Computed values

1. PdP2O7 (P21/c), at 300 K: r²SCAN phonon thermal conductivity (κph) 6.8 W/m·K, κ_lat without phonon-isotope scattering 6.8 W/m·K, κL at 100 nm grain size 3.9 W/m·K, lattice thermal diffusivity (D_lat) 3.2 mm²/s, heat capacity at constant volume (Cv) 2.15 MJ/(m³ K), mode-heat-capacity-weighted average anharmonic linewidth as a percentage of frequency 1.3
2. LiBiPd2O4 (P4/nmm), at 600 K: r²SCAN phonon thermal conductivity (κph) 5.9 W/m·K, κ_lat without phonon-isotope scattering 6.0 W/m·K, κL at 100 nm grain size 3.8 W/m·K, lattice thermal diffusivity (D_lat) 2.0 mm²/s, heat capacity at constant volume (Cv) 2.97 MJ/(m³ K), mode-heat-capacity-weighted average anharmonic linewidth as a percentage of frequency 2.0
3. WNa6O6 (R-3, #148), 300 K: r²SCAN lattice thermal conductivity along the a axis 3.9 W/m·K, b-axis lattice thermal conductivity 3.9 W/m·K, c-axis lattice thermal conductivity 2.6 W/m·K
4. ScI3 (R-3, #148), 600 K: r2SCAN+rVV10 phonon thermal conductivity (κph) 0.63 W/m·K, κ_lat without phonon-isotope scattering 0.63 W/m·K, κL at 100 nm grain size 0.56 W/m·K, lattice thermal diffusivity (D_lat) 0.58 mm²/s, heat capacity at constant volume (Cv) 1.08 MJ/(m³ K), mode-heat-capacity-weighted average anharmonic linewidth as a percentage of frequency 5.1